When Co<sub>9</sub>WVTi (R3m, #160) is calculated with r2SCAN meta-GGA, the density is 10 g/cm³.
We ran r²SCAN+rVV10 on Bi<sub>2</sub>Sr<sub>2</sub>O<sub>4</sub>Se (I4/mmm, #139) and found that its density is 6.92 g/cm³, its energy above competing phases is 57 meV/atom, its cohesive energy is 4.53 eV/atom and its states at Fermi level is 0.16 per eV per atom.
When FeScAlCrTe6 (P-1) is calculated with r²SCAN+rVV10, the density is 5.39 g/cm³, the energy above competing phases is 77 meV/atom, the cohesive energy is 3.72 eV/atom and the states at Fermi level is 0.28 per eV per atom.
When AlGa<sub>4</sub>Mg<sub>4</sub>CsTe<sub>12</sub> (P1, #1) is calculated with r2SCAN meta-GGA, the density is 4.58 g/cm³ and the cohesive energy is 3.02 eV/atom.